{"formula": "tetragonal CuTi2", "sg": "I4/mmm", "xc": "r2SCAN meta-GGA", "maximum phonon frequency [1/cm]": 305, "phonon band centre [1/cm]": 190, "equivalent Debye temperature for the first phonon frequency moment [K]": 365, "largest phonon DOS gap [1/cm]": 0, "zero-point vibrational energy [meV atom⁻¹]": 35.4, "constant-volume specific heat capacity at 298 K [J g⁻¹ K⁻¹]": 0.434}
{"formula": "trigonal Zn2MgP2", "sg": "P-3m1", "xc": "r2SCAN meta-GGA", "maximum phonon frequency [1/cm]": 345, "highest LO phonon frequency at Γ [1/cm]": 345, "phonon band centre [1/cm]": 193, "equivalent Debye temperature for the first phonon frequency moment [K]": 371, "largest phonon DOS gap [1/cm]": 0, "zero-point vibrational energy [meV atom⁻¹]": 35.9}
{"formula": "trigonal Ir2SrO6", "sg": "P-31m", "xc": "r2SCAN meta-GGA", "maximum phonon frequency [1/cm]": 684, "phonon band centre [1/cm]": 358, "equivalent Debye temperature for the first phonon frequency moment [K]": 686, "largest phonon DOS gap [1/cm]": 83, "zero-point vibrational energy [meV atom⁻¹]": 66.5, "constant-volume specific heat capacity at 298 K [J g⁻¹ K⁻¹]": 0.300}
{"formula": "magnesiochromite (magnesium chromite)", "xc": "r2SCAN+U", "maximum phonon frequency [1/cm]": 716, "highest LO phonon frequency at Γ [1/cm]": 716, "phonon band centre [1/cm]": 423, "equivalent Debye temperature for the first phonon frequency moment [K]": 811, "largest phonon DOS gap [1/cm]": 42, "zero-point vibrational energy [meV atom⁻¹]": 78.7}
{"formula": "Ru2B3", "sg": "P63/mmc", "xc": "r2SCAN meta-GGA", "maximum phonon frequency [1/cm]": 758, "phonon band centre [1/cm]": 455, "equivalent Debye temperature for the first phonon frequency moment [K]": 873, "largest phonon DOS gap [1/cm]": 114, "zero-point vibrational energy [meV atom⁻¹]": 84.6, "constant-volume specific heat capacity at 298 K [J g⁻¹ K⁻¹]": 0.356}
{"formula": "tetragonal MnLaSbO", "sg": "P4/nmm", "xc": "r2SCAN meta-GGA", "maximum phonon frequency [1/cm]": 493, "highest LO phonon frequency at Γ [1/cm]": 485, "phonon band centre [1/cm]": 186, "equivalent Debye temperature for the first phonon frequency moment [K]": 356, "largest phonon DOS gap [1/cm]": 15, "zero-point vibrational energy [meV atom⁻¹]": 34.5}
{"formula": "rhombohedral KBBF", "sg": "R-3c", "xc": "r2SCAN meta-GGA", "maximum phonon frequency [1/cm]": 1422, "highest LO phonon frequency at Γ [1/cm]": 1412, "phonon band centre [1/cm]": 527, "equivalent Debye temperature for the first phonon frequency moment [K]": 1011, "largest phonon DOS gap [1/cm]": 245, "zero-point vibrational energy [meV atom⁻¹]": 98.1}
{"formula": "trigonal CaSr2S3", "sg": "P-3m1", "xc": "r2SCAN+rVV10", "maximum phonon frequency [1/cm]": 320, "highest LO phonon frequency at Γ [1/cm]": 320, "phonon band centre [1/cm]": 176, "equivalent Debye temperature for the first phonon frequency moment [K]": 338, "largest phonon DOS gap [1/cm]": 0, "zero-point vibrational energy [meV atom⁻¹]": 32.7}
{"formula": "hexagonal SnNi3", "sg": "P63/mmc", "xc": "r2SCAN meta-GGA", "maximum phonon frequency [1/cm]": 272, "phonon band centre [1/cm]": 175, "equivalent Debye temperature for the first phonon frequency moment [K]": 335, "largest phonon DOS gap [1/cm]": 0, "zero-point vibrational energy [meV atom⁻¹]": 32.5, "constant-volume specific heat capacity at 298 K [J g⁻¹ K⁻¹]": 0.318}
{"formula": "K5Pr4Si4O16F", "sg": "I-4", "xc": "r2SCAN meta-GGA", "maximum phonon frequency [1/cm]": 992, "highest LO phonon frequency at Γ [1/cm]": 988, "phonon band centre [1/cm]": 372, "equivalent Debye temperature for the first phonon frequency moment [K]": 713, "largest phonon DOS gap [1/cm]": 282, "zero-point vibrational energy [meV atom⁻¹]": 69.1}
{"formula": "orthorhombic FeBa2SbS5", "sg": "Pnma", "xc": "r2SCAN+rVV10", "maximum phonon frequency [1/cm]": 402, "highest LO phonon frequency at Γ [1/cm]": 402, "phonon band centre [1/cm]": 173, "equivalent Debye temperature for the first phonon frequency moment [K]": 332, "largest phonon DOS gap [1/cm]": 26, "zero-point vibrational energy [meV atom⁻¹]": 32.2}
{"formula": "tetragonal vanadium dioxide", "sg": "I4/m", "xc": "r2SCAN+U", "maximum phonon frequency [1/cm]": 826, "highest LO phonon frequency at Γ [1/cm]": 812, "phonon band centre [1/cm]": 407, "equivalent Debye temperature for the first phonon frequency moment [K]": 782, "largest phonon DOS gap [1/cm]": 0, "zero-point vibrational energy [meV atom⁻¹]": 75.8, "lab value": "VO2 (phase not stated): Debye temperature = 700 K (powder, calorimetric, from heat capacity at 150 K, insulating phase)"}
{"formula": "ullmannite-type PdSbS", "xc": "r2SCAN meta-GGA", "maximum phonon frequency [1/cm]": 296, "phonon band centre [1/cm]": 165, "equivalent Debye temperature for the first phonon frequency moment [K]": 317, "largest phonon DOS gap [1/cm]": 44, "zero-point vibrational energy [meV atom⁻¹]": 30.7, "constant-volume specific heat capacity at 298 K [J g⁻¹ K⁻¹]": 0.271}
{"formula": "monoclinic Cr2ScRbO8", "sg": "C2/m", "xc": "r2SCAN meta-GGA", "maximum phonon frequency [1/cm]": 1040, "highest LO phonon frequency at Γ [1/cm]": 1040, "phonon band centre [1/cm]": 389, "equivalent Debye temperature for the first phonon frequency moment [K]": 746, "largest phonon DOS gap [1/cm]": 369, "zero-point vibrational energy [meV atom⁻¹]": 72.4}
{"formula": "monoclinic ZnAg3F6", "sg": "P21/c", "xc": "r2SCAN meta-GGA", "maximum phonon frequency [1/cm]": 471, "highest LO phonon frequency at Γ [1/cm]": 456, "phonon band centre [1/cm]": 190, "equivalent Debye temperature for the first phonon frequency moment [K]": 364, "largest phonon DOS gap [1/cm]": 0, "zero-point vibrational energy [meV atom⁻¹]": 35.3}
{"formula": "monoclinic MnY2F8", "sg": "C2/m", "xc": "r2SCAN+U", "maximum phonon frequency [1/cm]": 521, "highest LO phonon frequency at Γ [1/cm]": 521, "phonon band centre [1/cm]": 266, "equivalent Debye temperature for the first phonon frequency moment [K]": 510, "largest phonon DOS gap [1/cm]": 0, "zero-point vibrational energy [meV atom⁻¹]": 49.4}